DFT results

crystal; symmetry; method; remark; result
wurtzite CdTe; No. 186; HSE06 with spin–orbit coupling; -; Seebeck coefficient S (undoped, DOS scattering, 900 K) -742 μV K⁻¹
Ag2HgGeTe2S2; No. 5; r2SCAN with spin–orbit coupling; The undoped crystal's own electrons and holes change the coefficient by 10 μV/K or more up to 10¹⁹ per cm³ at 600 K and up to 10²⁰ at 900 K, and the second set's often at heavier doping and lower temperature too. Those values, of which some even have their sign reversed, hang on the gap, and on giving electrons and holes the same relaxation time. r2SCAN usually makes a gap too narrow. HSE06 gives these bands a gap of 0.75 eV; "Seebeck coefficient S (undoped, DOS scattering, 300 K) -548 μV K⁻¹; Seebeck coefficient S (undoped, DOS scattering, 600 K) -274 μV K⁻¹; Seebeck coefficient S (undoped, DOS scattering, 900 K) -176 μV K⁻¹"
Cu2CdGeSe2S2; No. 5; HSE06 with spin–orbit coupling; -; "Seebeck coefficient S (undoped, DOS scattering, 600 K) -988 μV K⁻¹; Seebeck coefficient S (undoped, DOS scattering, 900 K) -654 μV K⁻¹"